First-principles data

KCuS (Pnma); r2SCAN+rVV10; max. AOFM for longitudinal acoustic waves: 241.3 10⁻¹⁵ s³/kg; largest Brillouin scattering figure of merit n⁷p²/ρv: 1906.4 10⁻⁹ m² s/kg